DFT results

According to r2SCAN meta-GGA, ytterbium manganese silicide (YbMn2Si2) (I4/mmm) has a shear modulus of 62.4 GPa, a tensile modulus of 148 GPa, a lateral contraction ratio ν of 0.19, a mass density of 6.74 g/cm^3, a bulk modulus (K) of 78.4 GPa and a universal elastic anisotropy index of 0.07.

According to r2SCAN meta-GGA, the neutral Co vacancy (V_{Co}) (next to 8 Al, 4 Co and 2 Ru) in intermetallic TaRu3Co2Al4 (Amm2) (40-site supercell, all Δμ = 0 relative to the elemental phases) (remark: doubtful) has a formation enthalpy of 1.17 eV.

According to r²SCAN+rVV10, Pm-3m SrMg(110) on P-6m2 NbN(10-10) has an ideal work of separation (W_sep) of 1.98 J/m², a closest atomic contact across the interface of 2.09 Å and a ΔΦ (film relative to the substrate) of -2.83 eV.

According to r²SCAN+U, barium gallium tungsten oxide (Ba2GaWO6) (R-3m) has a Curie temperature (Tc) of 4.7 K, a MFA critical temperature T_c of 7.8 K, a T_CW of 7.5 K, a bandwidth of the spin-wave dispersion of 10 meV, a D_sw of 9.1 meV Å² and an exchange stiffness of 0.03 pJ/m.

At the r2SCAN meta-GGA level, intermetallic Sr2Pd2Zn15 (R-3m) shows a room-temperature resistivity of 25.4 μΩ·cm.

At the r2SCAN meta-GGA level, scandium gallium boride (Sc2GaB2) (Cmmm) shows an average imaginary part of the interband relative permittivity (800–2500 nm) of 24.

According to HSE06 + spin-orbit coupling, electrons in TiRuRhAl (F-43m) has a (S²σ/τ)_max at T = 300 K of 44 ×10¹⁰ W/(m K² s), a (S²σ/τ)_max at T = 600 K of 83 ×10¹⁰ W/(m K² s) and a (S²σ/τ)_max at T = 900 K of 110 ×10¹⁰ W/(m K² s).

At the r2SCAN meta-GGA level, Sc3BS6 (Cmc21) shows an energy separation ΔE to the next valence band of 0.00 eV.

At the r²SCAN+U level, Pu2F5 (Ibam) shows a Drude plasma frequency of 0.40 eV, a √⟨v_F²⟩ of 0.24 ×10⁵ m/s, a ρλ of 76.9 ×10⁻¹⁶ Ω m², a minimum plasma frequency of 0.36 eV, a ħω_p (max) of 0.44 eV and a product of resistivity and electron mean free path along the most favourable axis of 67.2 ×10⁻¹⁶ Ω m².

At the r2SCAN meta-GGA level, intermetallic Ca2La3Ru (Immm) shows a ratio of absorption cross-section to particle volume for a small sphere suspended in water at wavelengths of 400 to 700 nm of 25 μm²/μm³ and a ratio of absorption cross-section to particle volume for a small sphere suspended in water at wavelengths of 700 to 1350 nm of 6.5 μm²/μm³.

At the DFT (PBEsol) level, Rb2RuCl4Br2 (I4/mmm) shows a heat of formation of -1.24 eV per atom.

According to r2SCAN meta-GGA, strontium zinc ruthenium oxide (Sr3ZnRu2O9) (P-3m1) has a bulk modulus B of 162 GPa.